Simulation summary

r²SCAN gives MnP-type FeAs (Pnma) a wavelength (dip in reflectance) of 400 nm and a reflectance (dip in reflectance) of 48 %.

r²SCAN gives Co4TiZn (F-43m, #216) a wavelength (dip in reflectance) of 490 nm and a reflectance (dip in reflectance) of 54 %.